Calculated properties

With r2SCAN+rVV10, we obtain for non-crystalline Ta<sub>2</sub>O<sub>5</sub>-La<sub>2</sub>O<sub>3</sub>-Al<sub>2</sub>O<sub>3</sub>-TeO<sub>2</sub> (molar ratio 13.7:12.4:4.6:69.3) (remark: a learned potential made the glass) a material density of 5.849 g/cm3, a Young's modulus of 54.735 GPa, a mean number of nearest neighbours around a cation of 5.039, a mean bond length of 2.116 Å and a formation energy of -2.187 eV per atom. With r2SCAN, we obtain for Nb<sub>14</sub>SnTa in P4/mmm a G of 38.9 GPa, a Young's modulus of 109 GPa, a Poisson's ratio of 0.39, a D<sub>calc</sub> of 9.09 g/cm3, an incompressibility K of 172 GPa and a universal elastic anisotropy index of 0.55. Calculations on Hf<sub>4</sub>ScTi in C2 with r2SCAN yield a G of 58.2 GPa, a Young's modulus of 146 GPa, a Poisson's ratio of 0.26, a D<sub>calc</sub> of 10.3 g/cm3, an incompressibility K of 99.6 GPa and a universal elastic anisotropy index of 0.00. Calculations on Sc<sub>3</sub>Zr<sub>2</sub> in Cmcm with r2SCAN+rVV10 (remark: the magnetic order is undecided) yield a maximum magnetic moment on an individual atom of 0.08 Bohr magnetons, a μ_0M_s of 0.05 T, an unsigned degree of spin polarisation at E<sub>F</sub> of 11 % and an energy advantage of parallel spin alignment over the best alternative arrangement of 1 meV per magnetic atom. Calculations on MoTiVZn in P4mm with r2SCAN yield a B<sub>0</sub> of 151 GPa. With r2SCAN, we obtain for Mg<sub>2</sub>Sn<sub>9</sub>Sr<sub>3</sub> in Immm a Bader partial charge averaged over Sr sites of 1.37 e, a Bader partial charge averaged over Mg sites of 1.44 e and a Bader partial charge averaged over Sn sites of -0.78 e. With r2SCAN, we obtain for TlNbO(P2O7) in P21/c a hole eff. mass (2° from a) of 2.3 m_0, a hole mass 2° off the ab-plane normal of 18 m_0 and an effective mass of holes in the b direction of 40 m_0. Calculations on Zn8AgAu in P2/m (on the lattice of Ni8AgAu) with SevenNet-l3i5 (machine-learned potential) yield a softest optical mode frequency at q = 0 (negative if unstable) of 47.90 1/cm.